Compound  Space group  Theory  Result
AuPd<sub>4</sub>  R-3m, rhombohedral  PBEsol  unit cell volume (hexagonal axes) 225.7 Å³; number of atoms in the cell 15
AgAsS  Pnma, orthorhombic  r²SCAN  unit cell volume (Z = 4) 281.0 Å³; volume per atom 23.42 Å³
ZnSi  R-3m, rhombohedral  PBEsol  unit cell volume (hexagonal axes) 172.9 Å³; number of atoms in the cell 12
CsBO<sub>2</sub>  R-3c, rhombohedral  r2SCAN+rVV10  unit cell volume (hexagonal axes) 1311 Å³; number of atoms in the cell 72
Bi  C2/m  PBEsol  unit cell volume (4 atoms) 129.3 Å³
Ba<sub>3</sub>Pd<sub>4</sub>Bi<sub>4</sub>  Immm, orthorhombic  r2SCAN+rVV10  unit cell volume 598.0 Å³; number of atoms in the cell 22
Pb<sub>2</sub>HgCl<sub>6</sub>  P-62m, hexagonal  r2SCAN+rVV10  unit cell volume (9 atoms) 211.5 Å³; volume per atom 23.50 Å³
K3NdTb2S6  C2/m  r2SCAN+rVV10  unit cell volume (24 atoms) 630.0 Å³
hexagonal BN  -  r2SCAN+rVV10  unit cell volume 35.32 Å³; number of formula units Z 2; volume per atom 8.830 Å³
Lu<sub>3</sub>BiMo<sub>2</sub>O<sub>12</sub>  C2, monoclinic  r2SCAN+U  unit cell volume 914.4 Å³; number of formula units Z 4; volume per atom 12.70 Å³
HfZr<sub>2</sub>Pt<sub>3</sub>Zn<sub>3</sub>  Amm2, orthorhombic  r²SCAN  unit cell volume (18 atoms) 310.9 Å³
Sn<sub>2</sub>Ge<sub>7</sub>Si  R3m, rhombohedral  MACE-MPA-0 (machine-learned potential)  unit cell volume (hexagonal axes, 30 atoms) 758.1 Å³; volume per atom 25.27 Å³
KSc<sub>2</sub>W<sub>6</sub>Si<sub>6</sub>N<sub>18</sub>  C2/m, monoclinic  r²SCAN  unit cell volume 816.4 Å³; number of formula units Z 2
CsTlTe<sub>2</sub>Se<sub>4</sub>  I-42m, tetragonal  r2SCAN+rVV10  unit cell volume 518.2 Å³; number of formula units Z 2
Bi<sub>2</sub>RuAlO<sub>6</sub>  P4/mmm, tetragonal  MACE-MPA-0 (machine-learned potential)  unit cell volume (Z = 1) 118.2 Å³
La<sub>6</sub>MgSn  Fm-3m, cubic  r²SCAN  unit cell volume 1056 Å³; number of atoms in the cell 32